At the PET-OMat-S (machine-learned potential) level, In2Ga2SeS3 (Fmm2, orthorhombic) shows a cell volume of 797.6 Å³, a number of formula units Z of 4 and a volume per atom of 24.93 Å³. At the r²SCAN level, ZnInGaTe2Se2 (C2, monoclinic) shows a unit cell volume of 408.9 Å³ and a number of atoms in the cell of 14.